Computed values

GdBa<sub>2</sub>O<sub>4</sub> in I4/mmm by DFT (r2SCAN) → unit cell volume 259.3 Å³, number of atoms in the cell 14